Simulation summary

We ran GGA-PBEsol on KAu5 (space group P6/mmm) and found that its volume of the unit cell is 124.7 Å³, its number of atoms in the cell is 6 and its volume per atom is 20.78 Å³.